Calculated properties

We ran r²SCAN on orthorhombic BeCd3O4 (No. 31) and found that its mean on site force constant (Cd) is 151 N/m, its mean on site force constant (Be) is 203 N/m and its mean on site force constant (O) is 188 N/m.
We ran r²SCAN on Sm(HCO2)3 (R3m) and found that its mean on site force constant (Sm) is 208 N/m, its mean on site force constant (H) is 226 N/m, its mean on site force constant (C) is 936 N/m and its mean on site force constant (O) is 425 N/m.
When LaLuO3 (Pnma) is calculated with r²SCAN, the mean on site force constant (La) is 181 N/m, the mean on site force constant (Lu) is 259 N/m and the mean on site force constant (O) is 145 N/m.
We ran r²SCAN on tetragonal Au4Sc (No. 87) and found that its mean on site force constant (Sc) is 117 N/m and its mean on site force constant (Au) is 99 N/m.
We ran r²SCAN on orthorhombic CdLi2GeS4 (No. 31) and found that its mean on site force constant (Li) is 49 N/m, its mean on site force constant (Cd) is 91 N/m, its mean on site force constant (Ge) is 268 N/m and its mean on site force constant (S) is 135 N/m.
We ran r²SCAN on monoclinic Cr5RbS8 (No. 12) and found that its mean on site force constant (Rb) is 25 N/m, its mean on site force constant (Cr) is 185 N/m and its mean on site force constant (S) is 144 N/m.
We ran r²SCAN on tetragonal BiAgF4 (No. 123) and found that its mean on site force constant (Ag) is 54 N/m, its mean on site force constant (Bi) is 176 N/m and its mean on site force constant (F) is 65 N/m.
When hcp Ni (P63/mmc) is calculated with r²SCAN, the mean on site force constant (Ni) is 139 N/m.